Calculated properties

Zn3Pt2Sr (No. 191), neutral oxygen interstitial, supercell size: 36 atoms, reference: pure elements; HSE (remark: doubtful: it includes the strain energy of another functional's geometry); formation energy -2.66 eV